DFT results

Q: What does PET-OMat-S (machine-learned potential) give for LiVO2 [R-3m] (remark: doubtful: it relaxed to a cell whose proportions differ from the given one's by over 8%)?
A: The cell volume (hexagonal axes) is 113.4 Å³ and the number of formula units Z is 3.

Task: estimate the PBEsol result for rock-salt NbC [Fm-3m].
Answer: cell volume 88.01 Å³, number of formula units Z 4 and volume per atom 11.00 Å³

Task: estimate the LDA result for Cd2Au [I4/mcm].
Answer: cell volume (12 atoms) 234.4 Å³

Task: estimate the PBEsol result for Na6CS [P-6m2].
Answer: cell volume (8 atoms) 168.7 Å³ and volume per atom 21.08 Å³

Task: estimate the BLYP result for HoAu3 [Pmmn].
Answer: cell volume 172.6 Å³ and number of atoms in the cell 8

Task: estimate the PBE result for HgIn2Te4 [I-4].
Answer: cell volume (Z = 2) 526.9 Å³ and volume per atom 37.64 Å³

Task: estimate the r2SCAN result for SrGe2Bi [P4/mmm].
Answer: cell volume (Z = 1) 102.8 Å³

Q: What does HSE06 give for CaTiGeO5 [C2/c]?
A: The cell volume is 387.8 Å³ and the number of atoms in the cell is 32.

Task: estimate the r2SCAN+rVV10 result for TaTe3 [P63/mcm].
Answer: cell volume 238.7 Å³ and number of atoms in the cell 8

Task: estimate the revPBE result for face-centered cubic silver.
Answer: cell volume (4 atoms) 73.74 Å³

Q: What does r2SCAN give for LuMnCo [Imma]?
A: The cell volume (Z = 4) is 193.0 Å³.

Q: What does r2SCAN give for NiPt5P [P4/mmm]?
A: The cell volume (7 atoms) is 103.5 Å³.

Task: estimate the MACE-MPA-0 (machine-learned potential) result for TiW2Si2C5 [R3m].
Answer: cell volume (hexagonal axes, 30 atoms) 358.1 Å³

Q: What does r2SCAN give for ScVFe4Si4 [Pmc21]?
A: The cell volume is 251.8 Å³ and the number of formula units Z is 2.

Task: estimate the r2SCAN result for Rb2Mg(CO3)2 [R-3m].
Answer: cell volume (hexagonal axes, Z = 3) 432.6 Å³

Q: What does PBEsol give for LiCuInAlTeS3 [P1]?
A: The cell volume (Z = 1) is 176.1 Å³.

Q: What does PET-OMat-S (machine-learned potential) give for Ti2ZnGa [P4/mmm]?
A: The cell volume is 62.51 Å³ and the number of formula units Z is 1.

Task: estimate the r2SCAN+rVV10 result for Cs2BaSrI6 [P21/m].
Answer: cell volume 945.0 Å³ and number of formula units Z 2

Task: estimate the N12 result for RbAgO2 [Pmmm].
Answer: cell volume 69.97 Å³ and number of atoms in the cell 4

Task: estimate the PBE+D3 result for calcium hexaboride (CaB6) [Pm-3m].
Answer: cell volume (Z = 1) 69.72 Å³

Task: estimate the optB86b-vdW result for Nb5Mo [Cmmm].
Answer: cell volume (12 atoms) 210.3 Å³

Task: estimate the PBEsol result for NaBi3 [Pm-3m].
Answer: cell volume (4 atoms) 116.7 Å³ and volume per atom 29.17 Å³

Task: estimate the PET-OMAD-S (machine-learned potential) result for YVB4 [P6/mmm].
Answer: cell volume 57.00 Å³, number of atoms in the cell 6 and volume per atom 9.500 Å³

Q: What does PBEsol give for PtAuSn4 [P4/mmm]?
A: The cell volume (Z = 1) is 141.6 Å³.